## Ni₂HfSb (space group P6₃/mmc), isolated Sn impurity
r²SCAN results
remark: it replaces Sb
heat of solution at saturation: 0.15 eV
change of volume: 0.4 Å³ per solute atom

## CoRu7 (space group P-6m2), dilute Al solute
r²SCAN results
remark: it replaces Ru
heat of solution at saturation: 0.40 eV
change of volume: 0.6 Å³ per solute atom

## hafnium tritelluride (space group P2₁/m), isolated Si impurity
r²SCAN+rVV10 results
remark: it replaces Hf
heat of solution at saturation: 1.41 eV
change of volume: 8.2 Å³ per solute atom

## La₅Ru₃Al₂ (space group I2₁3), isolated Ge impurity
r²SCAN results
remark: it replaces Al
heat of solution at saturation: 0.27 eV
change of volume: -2.9 Å³ per solute atom

## WFe₂P₁₂ (space group Pbcn), isolated Cu impurity
r²SCAN results
remark: it replaces Fe
heat of solution at saturation: 1.16 eV
change of volume: 6.8 Å³ per solute atom

## Co2FeSi (space group Fm-3m), dilute B solute on Si's site
r²SCAN results
heat of solution at saturation: 1.26 eV
change of volume: -6.0 Å³ per solute atom

## ScPtZn (space group Cmcm), isolated S impurity
r²SCAN results
remark: it replaces Pt
heat of solution at saturation: 1.57 eV
change of volume: 3.6 Å³ per solute atom

## anti-CdI2-type disilver monofluoride, isolated Te impurity
r²SCAN results
remark: it replaces Ag
heat of solution at saturation: 1.28 eV
change of volume: 12.3 Å³ per solute atom

## Ti₂AlN MAX phase, isolated As impurity
r²SCAN results
remark: it replaces Al
heat of solution at saturation: 0.65 eV
change of volume: -3.1 Å³ per solute atom

## CdI2-type hafnium(IV) telluride, isolated Cu impurity
r²SCAN+rVV10 results
remark: it replaces Hf
heat of solution at saturation: 1.32 eV
change of volume: -5.8 Å³ per solute atom
solute moment: 0.3 μB

## filled beta-manganese Mo₃Co₂N, isolated Si impurity
r²SCAN results
remark: it replaces Co
heat of solution at saturation: 0.32 eV
change of volume: -0.6 Å³ per solute atom